Simulation summary

SrPdAu$_{2}$ (R$\bar{3}$m) by r²SCAN → ε″ (interband, 3 eV) 9.1, ε″ (interband, 5 eV) 4.2
Sc$_{2}$Ni$_{6}$Ga (C2/m) by r²SCAN → ε″ (interband, 3 eV) 13, ε″ (interband, 5 eV) 6.8
Ta2V3B2 (C2/m) by r²SCAN → ε″ (interband, 3 eV) 20, ε″ (interband, 5 eV) 12
La$_{2}$CuZn$_{5}$ (Cmcm) by r²SCAN → ε″ (interband, 3 eV) 9.4, ε″ (interband, 5 eV) 7.8
CaYPdCu (Amm2) by r²SCAN → ε″ (interband, 3 eV) 7.4, ε″ (interband, 5 eV) 4.7
Sr3Cu4Zn7 (C2/m) by r²SCAN → ε″ (interband, 0.5 eV) 72, ε″ (interband, 0.75 eV) 34, ε″ (interband, 1 eV) 28, ε″ (interband, 1.25 eV) 21, ε″ (interband, 1.5 eV) 15, ε″ (interband, 2 eV) 11
Sc$_{6}$CO$_{2}$N$_{3}$ (C2/m) by r²SCAN → ε″ (interband, 3 eV) 4.5, ε″ (interband, 5 eV) 6.3
Mg$_{3}$Cu$_{13}$ (P4mm) by r²SCAN → ε″ (interband, 0.5 eV) 186, ε″ (interband, 0.75 eV) 47, ε″ (interband, 1 eV) 17, ε″ (interband, 1.25 eV) 8.3, ε″ (interband, 1.5 eV) 4.6, ε″ (interband, 2 eV) 4.2
Zr$_{3}$Ir$_{4}$Ge$_{2}$Si$_{2}$ (Immm) by r²SCAN → ε″ (interband, 3 eV) 14, ε″ (interband, 5 eV) 11
Ba2BiPtO6 (Fm-3m) by r²SCAN → ε″ (interband, 0.5 eV) 11, ε″ (interband, 0.75 eV) 4.5, ε″ (interband, 1 eV) 1.1, ε″ (interband, 1.25 eV) 0.32, ε″ (interband, 1.5 eV) 0.66, ε″ (interband, 2 eV) 2.4
Y3Al3Sn2 (Cmcm) by r²SCAN → ε″ (interband, 3 eV) 18, ε″ (interband, 5 eV) 8.6
Sc$_{3}$Pd$_{4}$P$_{4}$ (Immm) by r²SCAN → ε″ (interband, 3 eV) 16, ε″ (interband, 5 eV) 7.6
MgPtZn$_{4}$ (F$\bar{4}$3m) by r²SCAN → ε″ (interband, 0.5 eV) 0.00, ε″ (interband, 0.75 eV) 0.50, ε″ (interband, 1 eV) 5.6, ε″ (interband, 1.25 eV) 15, ε″ (interband, 1.5 eV) 29, ε″ (interband, 2 eV) 31
Ca$_{3}$PtN (Pnma) by r²SCAN → ε″ (interband, 3 eV) 11, ε″ (interband, 5 eV) 2.9
Sc$_{2}$AsTe (R3m) by r²SCAN → ε″ (interband, 3 eV) 11, ε″ (interband, 5 eV) 8.3
IrCu6Zn10 (P-31m) by r²SCAN → ε″ (interband, 0.5 eV) 138, ε″ (interband, 0.75 eV) 82, ε″ (interband, 1 eV) 43, ε″ (interband, 1.25 eV) 31, ε″ (interband, 1.5 eV) 25, ε″ (interband, 2 eV) 18
CaIrSi2 (Cmcm) by r²SCAN → ε″ (interband, 0.5 eV) 39, ε″ (interband, 0.75 eV) 24, ε″ (interband, 1 eV) 23, ε″ (interband, 1.25 eV) 16, ε″ (interband, 1.5 eV) 14, ε″ (interband, 2 eV) 9.2
ScPtP (Pnma) by r²SCAN → ε″ (interband, 0.5 eV) 21, ε″ (interband, 0.75 eV) 17, ε″ (interband, 1 eV) 14, ε″ (interband, 1.25 eV) 14, ε″ (interband, 1.5 eV) 17, ε″ (interband, 2 eV) 21
Sr3Cu2In3 (C2/m) by r²SCAN → ε″ (interband, 0.5 eV) 74, ε″ (interband, 0.75 eV) 40, ε″ (interband, 1 eV) 26, ε″ (interband, 1.25 eV) 24, ε″ (interband, 1.5 eV) 17, ε″ (interband, 2 eV) 12
NiZnAl$_{4}$ (I4$_{1}$/amd) by r²SCAN → ε″ (interband, 0.5 eV) 48, ε″ (interband, 0.75 eV) 20, ε″ (interband, 1 eV) 8.0, ε″ (interband, 1.25 eV) 4.5, ε″ (interband, 1.5 eV) 3.4, ε″ (interband, 2 eV) 6.4
Y3IrPt2Zn3 (P-62m) by r²SCAN → ε″ (interband, 0.5 eV) 100, ε″ (interband, 0.75 eV) 57, ε″ (interband, 1 eV) 35, ε″ (interband, 1.25 eV) 31, ε″ (interband, 1.5 eV) 26, ε″ (interband, 2 eV) 13
TiV$_{3}$C (Pnma) by r²SCAN → ε″ (interband, 0.5 eV) 90, ε″ (interband, 0.75 eV) 53, ε″ (interband, 1 eV) 41, ε″ (interband, 1.25 eV) 37, ε″ (interband, 1.5 eV) 30, ε″ (interband, 2 eV) 24
Y$_{3}$RhPd$_{2}$InSn$_{2}$ (Amm2) by r²SCAN → ε″ (interband, 3 eV) 16, ε″ (interband, 5 eV) 7.3
Mn$_{2}$Si (I4/mmm) by r²SCAN → ε″ (interband, 3 eV) 20, ε″ (interband, 5 eV) 8.3
Ti$_{2}$V$_{2}$Al$_{3}$ (Cmmm) by r²SCAN → ε″ (interband, 3 eV) 16, ε″ (interband, 5 eV) 8.3
Mg2ZnGa9 (P4/mmm) by r²SCAN → ε″ (interband, 0.5 eV) 159, ε″ (interband, 0.75 eV) 159, ε″ (interband, 1 eV) 142, ε″ (interband, 1.25 eV) 72, ε″ (interband, 1.5 eV) 41, ε″ (interband, 2 eV) 19
Zr$_{2}$Cu$_{2}$Sn (P4/mbm) by r²SCAN → ε″ (interband, 0.5 eV) 64, ε″ (interband, 0.75 eV) 42, ε″ (interband, 1 eV) 34, ε″ (interband, 1.25 eV) 29, ε″ (interband, 1.5 eV) 25, ε″ (interband, 2 eV) 20
ordered Pd$_{3}$Sn$_{0.75}$Ge$_{0.25}$ (P4/mmm) by r²SCAN → ε″ (interband, 3 eV) 13, ε″ (interband, 5 eV) 5.9
VMn$_{4}$Ga$_{3}$ (P4/mmm) by r²SCAN → ε″ (interband, 0.5 eV) 49, ε″ (interband, 0.75 eV) 30, ε″ (interband, 1 eV) 24, ε″ (interband, 1.25 eV) 27, ε″ (interband, 1.5 eV) 26, ε″ (interband, 2 eV) 20
Y6CTe3Se2 (C2/m) by r2SCAN+rVV10 → ε″ (interband, 3 eV) 4.8, ε″ (interband, 5 eV) 9.5
Mg$_{3}$Ag$_{3}$Zn$_{2}$ (Immm) by r²SCAN → ε″ (interband, 3 eV) 7.6, ε″ (interband, 5 eV) 2.0
Sr$_{3}$CaNi (Pm$\bar{3}$m) by r²SCAN → ε″ (interband, 0.5 eV) 37, ε″ (interband, 0.75 eV) 38, ε″ (interband, 1 eV) 33, ε″ (interband, 1.25 eV) 23, ε″ (interband, 1.5 eV) 17, ε″ (interband, 2 eV) 7.2